According to HSE06, tetragonal LaCoIn$_2$Bi (P4/mmm) has a cell volume V (5 atoms) of 127.4 Å³.
At the SevenNet-l3i5+D3(BJ) (machine-learned potential) level, BaSrHf2O6 (P4/mmm) shows a cell volume V of 142.9 Å³ and a number of formula units Z of 1.
At the r2SCAN level, Eu2AlVO6 (Fm-3m) shows a cell volume V (Z = 4) of 433.2 Å³.
At the rMS-RPBEl level, cubic CaCu$_4$In (F$\bar{4}$3m) shows a cell volume V of 377.8 Å³ and a number of atoms in the cell of 24.
According to PBEsol, orthorhombic Na$_2$AgAuS$_2$ (Ibam) has a cell volume V (Z = 4) of 566.6 Å³.
At the EAM (force field) level, L10 FeNi shows a cell volume V (2 atoms) of 22.67 Å³.
At the PBEsol level, orthorhombic Cs$_2$Sb (Pnma) (remark: it relaxed far from the starting structure) shows a cell volume V of 1127 Å³ and a number of formula units Z of 8.
At the r²SCAN+rVV10 level, K2CaPbBr6 (P21/c) shows a cell volume V of 672.6 Å³, a number of atoms in the cell of 20 and a volume per atom of 33.63 Å³.